| Compound | Symmetry | Theory | Computed E$_P$ at the smallest direct gap [eV] |
|---|---|---|---|
| LiSrP | P4/nmm | r2SCAN+rVV10 | 3.50 |
| K3As | P63/mmc | r²SCAN | 1.39 |